| Formula | Space group | System | Functional | Remark | Result | measured |
|---|---|---|---|---|---|---|
| Sr3B6O11F2 | P21 | point defect La_Sr, site 2a at 0.45 0.16 0.95 | DFT-HSE06 | - | charge-state transition level (0/+) referenced to the VBM 5.83 eV; charge-state transition level (0/+) under the CBM 1.41 eV; charge-state transition level (-/0) referenced to the VBM 5.89 eV; charge-state transition level (-/0) under the CBM 1.36 eV | - |
| Ca3PtIn3Si2 | P-62m | - | DFT-r2SCAN | - | unsigned quadrupole coupling constant (QCC) of In 165 MHz; highest In NQR frequency 27.3 MHz; silicon electric field gradient (Vzz) -5.00 ×10²¹ V/m²; Si quadrupolar asymmetry parameter ηQ 0.00 | - |
| YMn2Ga2C | P4/mmm | point defect Y_i[0], 24-atom cell | r2SCAN+rVV10 | - | DOS near EF (about ±0.4 eV) 0.425 states/eV per atom; spin polarisation of the electronic states near the Fermi level 15.19 %; total magnetization of the cell 20.38 μ_B; maximum spin magnetic moment on a single atom 2.719 μ_B | - |
| SrCa2 | I4/mmm | - | DFT-r2SCAN | - | interband ε2 at 0.5 eV 37; interband ε2 at 0.75 eV 23; interband ε2 at 1 eV 17; interband ε2 at 1.25 eV 15; interband ε2 at 1.5 eV 9.4; interband ε2 at 2 eV 3.6 | - |
| Ag2CdSiSTe3 | Cm | Cm order with 50% unlike pairs | DFT-HSE06 | - | total energy with respect to the Cm configuration with 67% unlike-atom pairs -3.241 meV atom⁻¹ | - |
| Ca5Zn2In | I4/mcm | (102) surface, ending in CaZn over Ca | DFT-r2SCAN | - | perpendicular relaxation of the outermost zinc atoms away from the slab's central plane -0.21 angstrom; perpendicular relaxation of the outermost calcium atoms away from the slab's central plane -0.04 angstrom | - |
| niobium(V) oxide | C2/m | +1% uniaxial strain along [001] | DFT-r2SCAN | - | cell parameter a 8.372 angstrom; b lattice parameter 6.763 angstrom; c-axis lattice parameter 5.540 angstrom; ρ_calc 3.606 g/cm^3; average distance from each atom to its closest neighbor 1.852 angstrom; shortest Nb nearest-neighbour distance 1.815 angstrom | unstrained Nb2O5 (phase not stated): density 4.5 g/cm³ |
| Au(001) deposited on YF3(010) (β-YF3 type) | - | - | r2SCAN+rVV10 | this method failed a lab check: a work of adhesion's change between two substrates | separation work 0.380 J/m²; effective work of adhesion min(W_sep, 2γ_metal) 0.377 J/m²; wetting angle 137 ° | - |